{"compound": "intermetallic Mg4Pd2Ag3", "space_group": "P-3m1", "method": "r2SCAN", "first-neighbor distance r(Mg–Ag) [Å]": 2.77, "first-neighbor distance r(Mg–Pd) [Å]": 2.77, "minimum Ag–Ag interatomic distance [Å]": 2.79}
{"compound": "PuCuPO", "space_group": "P4/nmm", "method": "r2SCAN", "first-neighbor distance r(Pu–O) [Å]": 2.30, "first-neighbor distance r(Cu–P) [Å]": 2.36}
{"compound": "Sr3CaO4", "space_group": "Pm-3m", "method": "r2SCAN", "first-neighbor distance r(Ca–O) [Å]": 2.54, "first-neighbor distance r(Sr–O) [Å]": 2.54}
{"compound": "natisite-type Li2TiGeO5", "method": "r2SCAN", "first-neighbor distance r(Ti–O) [Å]": 1.70, "first-neighbor distance r(Ge–O) [Å]": 1.75, "first-neighbor distance r(Li–O) [Å]": 2.04}
{"compound": "calcium manganese indium chloride (CaMnIn2Cl6)", "space_group": "R-3", "method": "r2SCAN+U+rVV10", "first-neighbor distance r(Mn–Cl) [Å]": 2.52, "first-neighbor distance r(Ca–Cl) [Å]": 2.70, "first-neighbor distance r(In–Cl) [Å]": 3.18}
{"compound": "C20H32Ag2N6O6P2", "space_group": "P-1", "method": "r2SCAN+rVV10", "first-neighbor distance r(Ag–O) [Å]": 2.29}
{"compound": "calcium rhenium oxide (CaReO4)", "space_group": "Pbcn", "method": "r2SCAN", "first-neighbor distance r(Re–O) [Å]": 1.81, "first-neighbor distance r(Ca–O) [Å]": 2.34}
{"compound": "intermetallic Hf2NiRh5", "space_group": "Pbam", "method": "r2SCAN", "first-neighbor distance r(Ni–Rh) [Å]": 2.70, "first-neighbor distance r(Hf–Rh) [Å]": 2.71}
{"compound": "MnSb2F12", "space_group": "P-1", "method": "r2SCAN+U+rVV10", "first-neighbor distance r(Sb–F) [Å]": 1.85, "first-neighbor distance r(Mn–F) [Å]": 2.12}
{"compound": "sodium lithium cobalt fluoride (Na3Li3CoF8)", "space_group": "C2/m", "method": "r2SCAN+U", "first-neighbor distance r(Co–F) [Å]": 2.02, "first-neighbor distance r(Li–F) [Å]": 2.07, "first-neighbor distance r(Na–F) [Å]": 2.26}
{"compound": "LaMg2Bi2", "space_group": "Cmcm", "method": "r2SCAN+rVV10", "first-neighbor distance r(Mg–Bi) [Å]": 3.07, "minimum Bi–Bi interatomic distance [Å]": 3.19, "first-neighbor distance r(La–Bi) [Å]": 3.38}
{"compound": "Ac5Np2S12", "space_group": "C2/m", "method": "r2SCAN+rVV10", "first-neighbor distance r(Np–S) [Å]": 2.60, "first-neighbor distance r(Ac–S) [Å]": 2.95}